First-principles data

| Formula | Symmetry | Method | Remark | Result |
|---|---|---|---|---|
| YAuSi | Cmc21 | SCAN+rVV10 | - | unit cell volume (12 atoms) 243.0 Å³ |
| anti-ThCr2Si2-type La$_2$BiO$_2$ | - | DFT (PBE) | - | unit cell volume 241.6 Å³; number of formula units Z 2 |
| Sc2MgRh4Ge3 | P-4m2 | r2SCAN meta-GGA | - | unit cell volume (Z = 1) 169.0 Å³; volume per atom 16.90 Å³ |
| NaMnH$_3$ | Pm$\bar{3}$m, No. 221 | SevenNet-0 (machine-learned potential) | not the ground state | unit cell volume 45.44 Å³; number of atoms in the cell 5 |
| TaNbMo8 | P-1 | PET-MAD-S 1.6 (machine-learned potential) | - | unit cell volume 161.5 Å³; number of formula units Z 1 |
| Sc$_{10}$Si$_3$As$_3$ | P$\bar{6}$2m, No. 189 | r2SCAN meta-GGA | - | unit cell volume 312.0 Å³; number of formula units Z 1; volume per atom 19.50 Å³ |
| Cs$_2$PdCl$_5$ | I4/mmm, No. 139 | r2SCAN+rVV10 | - | unit cell volume (Z = 4) 1023 Å³ |
| Nb$_5$Mo$_4$Co | P4/mmm, No. 123 | DFT (PBEsol) | - | unit cell volume 158.3 Å³; number of atoms in the cell 10 |
| FePt2Ag | C2/m | MACE-MPA-0 (machine-learned potential) | - | unit cell volume (8 atoms) 122.1 Å³ |
| ZnWN2 | P63/mmc | HSE06 hybrid DFT | - | unit cell volume (8 atoms) 91.04 Å³; volume per atom 11.38 Å³ |
| In$_3$AlN$_3$P | P3m1, No. 156 | HISS+SOC | - | unit cell volume (Z = 1) 127.5 Å³ |
| V$_4$Ru$_4$Ni$_5$ | I4/m, No. 87 | r2SCAN+rVV10 | - | unit cell volume 316.0 Å³; number of atoms in the cell 26 |